tetragonal CSe2 (space group P42/mnm), at 6 GPa / B3LYP / calculated band gap: 2.1 eV